formula, symmetry, system, method, remark, result
Sr3Ta6Si4O26, P-62m, "Li-for-Sr substitution (Li_Sr), growth conditions giving the lowest defect formation energy", r2SCAN with HSE06 band edges, further charges may be stable, formation energy with Fermi level in mid gap 0.71 eV
"cubic Si(100) covered by rhombohedral MgAl2Se4(0001), coincidence cell 3", -, -, r2SCAN+rVV10 with HSE06 band edges, -, valence offset (film less substrate) -0.329 eV; conduction offset (film less substrate) 0.513 eV
Rb2(NH3)2C2, C2/m, -, r2SCAN, -, elastic constant (C44) 8.4 GPa; elastic constant (C55) 7.5 GPa; elastic constant (C66) 13.9 GPa; elastic constant (C15) 3.3 GPa; elastic constant (C25) -0.3 GPa; elastic constant (C35) 1.2 GPa
Ba4Ir2Ga3, C2/m, -, r2SCAN, -, nearest neighbours (Ir–Ga) 2.55 Å; nearest neighbours (Ba–Ir) 3.08 Å; nearest neighbours (Ba–Ga) 3.26 Å
CaNb2O4, Pbcm, -, r2SCAN, -, electron mass (along b) 0.96 m_e; electron mass (along c) 1.2 m_e; electron mass (along a) 1.8 m_e
Pd4CuAl5, P4/mmm, -, r2SCAN, -, field gradient Vzz (Cu) -1.99 ×10²¹ V/m²; field gradient's asymmetry (Cu) 0.00; quadrupole coupling size (Cu) 10.6 MHz; highest NQR line (Cu) 5.29 MHz
Tl3OI, P63/mmc, -, r2SCAN+rVV10, -, electron mass (in the ab plane) 0.27 m_e; electron mass (along c) 0.34 m_e
CaScZn4, Pmmm, -, r2SCAN, -, "electrons per atom (filled shells, Sc 3d) 2.2; band centre from the Fermi level (filled shells, Sc 3d) -1.54 eV; electrons per atom (filled shells, Zn 3d) 10; band centre from the Fermi level (filled shells, Zn 3d) -7.26 eV"
Hf2Ag, I4/mmm, -, PBEsol with spin–orbit coupling, -, plasma energy (a) 3.5 eV; plasma energy (c) 3.6 eV
CsKFe2Br8, P-1, -, HSE06, -, sizes of the largest moments within atomic spheres (Fe) 3.93 μB; sizes of the largest moments within atomic spheres (Br) 0.14 μB
Zr3C2, C2/m, constrained to the Ti3C2 lattice, r2SCAN, -, phonon-limited resistivity at 300 K 23.0 μΩ cm
PaSn2Br8, C2/m, -, r2SCAN+rVV10, -, nearest neighbours (Sn–Br) 2.58 Å; nearest neighbours (Pa–Br) 2.78 Å
Nb2PtAu2, Immm, -, r2SCAN, -, mean interband ε2 from 800 to 2500 nm 43
Ni5CuSb2, R-3m, -, PET-OMat-S (machine-learned potential), -, formation energy -0.09 eV per atom
Zr7Sn, Fm-3m, -, r2SCAN, -, absorption of a small sphere in water (400 to 700 nm) 15 μm²/μm³; absorption of a small sphere in water (700 to 1350 nm) 5.3 μm²/μm³
beta-ZnMoO4, -, mobile electrons, HSE06 with spin–orbit coupling, -, Seebeck coefficient at 300 K (doping 1e+18 per cm³) -522 μV/K; Seebeck coefficient at 300 K (doping 1e+19 per cm³) -326 μV/K; Seebeck coefficient at 300 K (doping 1e+20 per cm³) -148 μV/K; Seebeck coefficient at 300 K (doping 1e+21 per cm³) -45 μV/K
BiScO3, R-3, -, r2SCAN, -, highest phonon frequency 629 cm-1; highest longitudinal phonon frequency at gamma 629 cm-1; mean phonon frequency 290 cm-1; Debye temperature of the mean phonon frequency 556 K; widest phonon gap 0 cm-1; zero point energy 53.9 meV/atom
Nb5P3, I4/mcm, -, PBEsol, -, magnetic moment 0.00 μB per atom
LaRh2Al3, Cmcm, -, r2SCAN, -, density 6.39 g/cm³; energy above competing phases 28 meV/atom; cohesive energy 5.18 eV/atom; states at Fermi level 0.45 per eV per atom
Ti2Pd9Zn, P4/mmm, -, r2SCAN, -, states at the Fermi level 0.57 per eV per atom
L12 Fe3Ga, -, "+1.5% strain along the [111] axis, no transverse cell relaxation", PBEsol+DMFT, -, largest lasting moment of a d shell in the paramagnet 1.692 μB; largest instantaneous moment of a d shell 2.279 μB
Y2NiPd, Pmn21, -, r2SCAN, -, absorption of a small sphere in water (400 to 700 nm) 19 μm²/μm³; absorption of a small sphere in water (700 to 1350 nm) 5.7 μm²/μm³
Ca5SnTe6, C2/m, "(10-1) surface, ending in Ca5SnTe6 over Ca5SnTe6, from the bulk band edges", r2SCAN+rVV10, -, surface ionization energy 4.66 eV
CsSeS, P21/c, -, r2SCAN+rVV10, -, volume 34.3 Å³ per atom